According to r2SCAN, Co₆B in P2/c, monoclinic has a volume of the unit cell of 694.4 Å³ and a number of atoms in the cell of 70.
At the rev-vdW-DF2 level, 1T-hafnium ditelluride shows a cell volume of 89.31 Å³, a number of formula units Z of 1 and a volume per atom of 29.77 Å³.
At the PBEsol level, V₂InC in P6₃/mmc, hexagonal shows a volume of the unit cell of 103.8 Å³ and a number of atoms in the cell of 8.
At the r2SCAN level, Ca2GaIrO6 in C2/m shows a conventional cell volume of 225.2 Å³, a number of atoms in the cell of 20 and a volume per atom of 11.26 Å³.
At the PBEsol level, ZrTi₃Si₃Ge in Pm, monoclinic shows a cell volume of 124.4 Å³ and a number of formula units Z of 1.
According to r2SCAN, Co2MnAl in P4/mmm has a cell volume V (4 atoms) of 45.42 Å³.
According to r2SCAN+rVV10, CuTe in P21/c has a unit cell volume (Z = 4) of 186.6 Å³ and a volume per atom of 23.33 Å³.
At the r2SCAN+rVV10 level, CuZn₂GaTe₄ in I4̄2m, tetragonal shows a unit cell volume of 439.8 Å³ and a number of atoms in the cell of 16.
According to HSE06, Hg₂PtF₆ in R3̄, rhombohedral has a unit cell volume (hexagonal axes, Z = 3) of 511.1 Å³.
At the PBE level, V2TaMoO8 in Cmmm shows a volume of the conventional unit cell of 263.5 Å³ and a number of atoms in the cell of 24.
According to r2SCAN, MgHg₃S₄ in Pm, monoclinic has a unit cell volume of 201.8 Å³ and a number of formula units Z of 1.
According to r2SCAN+rVV10, Dy2TeSe2 in Immm has a cell volume V of 314.8 Å³ and a number of formula units Z of 2.
At the r2SCAN level, V₆Cr₂Mo₃In in Immm, orthorhombic shows a unit-cell volume of 336.3 Å³ and a number of formula units Z of 2.
According to MACE-MPA-0 (machine-learned potential), PbGeSSe in R3m, rhombohedral has a unit-cell volume (hexagonal axes) of 304.3 Å³ and a number of formula units Z of 3.
At the PBE level, Ni12Ge2AlSi in I4/mmm shows a unit cell volume of 360.1 Å³, a number of formula units Z of 2 and a volume per atom of 11.25 Å³.
At the PBE level, IrNiCu in P3m1, trigonal shows a conventional cell volume (Z = 1) of 38.28 Å³.
According to r2SCAN, Mn₂NbGa in Fm3̄m, cubic has a cell volume V (Z = 4) of 239.7 Å³ and a volume per atom of 14.98 Å³.
According to r2SCAN, half-Heusler MgPtSb in F4̄3m, cubic has a volume of the unit cell of 249.2 Å³ and a number of formula units Z of 4.
At the N12 level, Mg₂Zn₃Al in R3̄m, rhombohedral shows a unit cell volume (hexagonal axes) of 300.8 Å³ and a number of formula units Z of 3.
At the EAM (force field) level, WTa₂ in P3̄m1, trigonal shows a volume of the unit cell of 51.61 Å³ and a number of atoms in the cell of 3.
At the r2SCANh level, cadmium tin phosphide chalcopyrite shows a conventional cell volume of 405.6 Å³, a number of atoms in the cell of 16 and a volume per atom of 25.35 Å³.
At the r2SCAN+D3(BJ) level, Zr₃S₃Se₂Te in R3, rhombohedral shows a conventional cell volume (hexagonal axes, 27 atoms) of 682.2 Å³.
According to HSEsol, Mg₈Sn₈Sb₁₅P in C2, monoclinic has a conventional cell volume of 2115 Å³ and a number of formula units Z of 2.
According to MACE-MPA-0+D3(BJ) (machine-learned potential), SbAsO₄ in I4₁/a, tetragonal has a unit-cell volume of 295.8 Å³ and a number of atoms in the cell of 24.
According to PBEsol, Ru5Ga3 in Cmmm has a volume of the unit cell (Z = 2) of 217.3 Å³.
At the r2SCAN level, RbHgF₂Br in P2₁/m, monoclinic shows a unit cell volume of 257.9 Å³ and a number of atoms in the cell of 10.
At the r2SCAN+rVV10 level, Na3SbS4 in I-43m shows a conventional cell volume (Z = 2) of 360.0 Å³.
According to PBEsol, W₂Nb₂Si₃Ge in Pmm2, orthorhombic has a unit cell volume of 122.5 Å³ and a number of formula units Z of 1.
According to r2SCAN, CuAgIn₂S₂Se₂ in P1, triclinic has a cell volume V (8 atoms) of 195.7 Å³ and a volume per atom of 24.47 Å³.
According to PBE, Ag₂Na₂Cl₃Br in Pmm2, orthorhombic has a conventional cell volume of 188.0 Å³, a number of formula units Z of 1 and a volume per atom of 23.50 Å³.
According to r2SCAN, B₄C (boron carbide) in Cm, monoclinic has a cell volume V (Z = 6) of 216.6 Å³ and a volume per atom of 7.220 Å³.
According to r2SCAN, SrRh₆As₄ in P6̄m2, hexagonal has a unit-cell volume of 174.2 Å³ and a number of formula units Z of 1.